Simulation summary

PBEsol+DMFT run on FeCo₇ in P6̄m2, no. 187 finished: Sommerfeld coefficient γ = 98.88 mJ/(mol K²)
PET-OMAD-S (machine-learned potential) run on AlB₂N₂P in I4̄m2, no. 119 finished: lowest Γ-point phonon frequency excluding acoustic modes (imaginary reported as negative) = 292.7 1/cm, directionally averaged linear coefficient of thermal expansion (CTE) at 300 K = 4.582 ppm/°C, linear thermal expansion coefficient perpendicular to the c axis at 300 K = 4.247 ppm/°C, linear expansion coefficient α∥c at 300 K = 5.253 ppm/°C, macroscopic Grüneisen parameter at 300 K = 1.083, isobaric heat capacity at 300 K = 87.84 J/(mol K)
r2SCAN run on Ti₅NbC₅ in C2/m, no. 12 finished: E_hull = 32 meV per atom, cohesive energy (E_coh) = 7.08 eV per atom, DOS at EF = 0.34 per eV per atom, Sommerfeld parameter γ from the bare DOS at EF = 8.9 mJ/(mol K²), crystallographic density Dx = 5.25 g/cm3
r2SCAN+rVV10 run on a-ZnO-Ga₂O₃-SiO₂ (16.9 mol% SiO₂ and 12.4 mol% Ga₂O₃, balance ZnO) (remark: a learned potential made the glass) finished: vibrational contribution to the entropy at 300 K = 2.53 k_B per atom, zero-point energy per atom = 69.9 meV per atom
PET-OMat, harmonic, at constant volume, on a structure that the potential relaxed and DFT didn't run on Cr₂VO₅ in P1̄, no. 2 finished: harmonic heat capacity at 298 K by a learned potential = 146.4 J/(mol K)
r2SCAN run on amorphous Zr₀.₈B₀.₂ alloy (remark: a learned potential made the glass) finished: vibrational contribution to the entropy at 300 K = 3.98 k_B per atom, zero-point energy per atom = 37.3 meV per atom
r2SCAN run on V₃GaAl in C2/m, no. 12 finished: cohesive energy (E_coh) = 4.35 eV per atom, DOS at EF = 0.59 per eV per atom, Sommerfeld parameter γ from the bare DOS at EF = 7.00 mJ/(mol K²), crystallographic density Dx = 5.77 g/cm3
PBEsol run on Ca₄H₃F₅ in P4̄3m, no. 215 finished: average high-frequency dielectric constant = 2.774, directionally averaged linear coefficient of thermal expansion (CTE) at 300 K = 17.27 ppm/°C, macroscopic Grüneisen parameter at 300 K = 1.589, isobaric heat capacity at 300 K = 224.2 J/(mol K), standard entropy at 298.15 K = 228.4 J/(mol K), n_avg (long-wavelength limit, mean over directions) = 1.665